Simulation summary

We ran r2SCAN+rVV10 on amorphous Zr68Hf16Y16 oxide (remark: a learned potential made the glass) and found that its average Born dynamical charge of hafnium is 4.99 e, its average Born dynamical charge of oxygen is -2.55 e, its average Born dynamical charge of yttrium is 3.99 e and its average Born dynamical charge of zirconium is 5.10 e.

When amorphous Zn-doped In₂O₃ (13 cation % Zn) is calculated with r2SCAN+rVV10 (remark: a learned potential made the glass), the average Born dynamical charge of indium is 3.24 e, the average Born dynamical charge of oxygen is -2.17 e and the average Born dynamical charge of zinc is 2.16 e.

When amorphous Si52Y29K13Ca6 oxide is calculated with r2SCAN+rVV10 (remark: a learned potential made the glass), the average Born dynamical charge of calcium is 2.39 e, the average Born dynamical charge of potassium is 1.21 e, the average Born dynamical charge of oxygen is -1.84 e, the average Born dynamical charge of silicon is 3.11 e and the average Born dynamical charge of yttrium is 3.56 e.

We ran r2SCAN+rVV10 on amorphous B42Si40Al11Zn7 oxide (remark: a learned potential made the glass) and found that its average Born dynamical charge of aluminum is 2.69 e, its average Born dynamical charge of boron is 2.21 e, its average Born dynamical charge of oxygen is -1.60 e, its average Born dynamical charge of silicon is 3.23 e and its average Born dynamical charge of zinc is 1.95 e.

We ran r2SCAN+rVV10 on amorphous Si-Al-B-O-N (cation ratio Si:Al:B = 60:25:15, N/(N+O) = 0.42) (remark: a learned potential made the glass) and found that its average Born dynamical charge of aluminum is 2.77 e, its average Born dynamical charge of boron is 2.10 e, its average Born dynamical charge of nitrogen is -2.15 e, its average Born dynamical charge of oxygen is -1.84 e and its average Born dynamical charge of silicon is 3.19 e.

We ran r2SCAN+rVV10 on amorphous SrAlSiOx (Sr:Al:Si = 37:33:30) (remark: a learned potential made the glass) and found that its average Born dynamical charge of aluminum is 2.53 e, its average Born dynamical charge of oxygen is -1.79 e, its average Born dynamical charge of silicon is 2.99 e and its average Born dynamical charge of strontium is 2.41 e.

We ran r2SCAN+rVV10 on amorphous In77Sn23 oxide (remark: a learned potential made the glass) and found that its average Born dynamical charge of indium is 3.28 e, its average Born dynamical charge of oxygen is -2.13 e and its average Born dynamical charge of tin is 4.02 e.

When amorphous Si-Mg-O-N (cation ratio Si:Mg = 87:13, N/(N+O) = 0.58) is calculated with r2SCAN+rVV10 (remark: a learned potential made the glass), the average Born dynamical charge of magnesium is 2.09 e, the average Born dynamical charge of nitrogen is -2.24 e, the average Born dynamical charge of oxygen is -1.91 e and the average Born dynamical charge of silicon is 3.21 e.